amorphous B8Fe62Si20Zr10 / r²SCAN (remark: a learned potential made the glass) / mass density (ρ): 6.707 g/cm3 / per-atom formation energy: -0.124 eV/atom
Ta2IrSe6 (C2/m) / r²SCAN+rVV10 / ħω_p (intraband, unscreened): 2.13 eV / smallest principal value of unscreened ħω_p: 0.47 eV / energy of the lowest-lying plasmon: 20.90 eV / solar absorptance of an opaque sample: 66 % / luminous transmittance T_lum for a 10 nm thin film: 48 % / width of the hyperbolic frequency range: 0.52 eV
Na2LaAtO6 (R-3) / r²SCAN / size of the O NMR quadrupolar coupling CQ: 8.86 MHz / maximum oxygen nuclear quadrupole resonance (NQR) frequency: 2.66 MHz
Hf3CP (Cmcm) / r²SCAN / cell volume per atom: 15.9 Å3/atom
Mg3Ir2Ga9 (Immm) / r²SCAN / shortest Ga–Ga distance: 2.55 Å / Ir–Ga nearest-neighbor distance: 2.58 Å / Mg–Ir nearest-neighbor distance: 2.84 Å / Mg–Ga nearest-neighbor distance: 2.94 Å
Ca4CuAu (C2/c) / r²SCAN / N(EF) with SOC: 0.69 per eV per atom
Ta2Nb5MoAsP7 (Cm), middle dopant pair / SCAN+rVV10 (remark: doubtful: it includes the strain energy of another functional's geometry) / energy change ΔE on forming the pair from isolated defects: -0.006 eV
Bi2IrS4Br (C2/m) / r²SCAN shifted to the HSE06 gap + SOC / refractive index n (λ → ∞): 3.21 / optical permittivity ε_opt: 10.3 / n at 589 nm: 3.94 / long-wavelength birefringence: 0.638 / Δn at 589 nm: 0.928 / photon energy at which the direct absorption coefficient reaches 1 μm⁻¹: 1.89 eV